Simulation summary

Mn2Fe5Pt (Imm2) | PBEsol+DMFT (remark: not the ground state) | Sommerfeld coefficient γ: 41.264 mJ/(mol K²)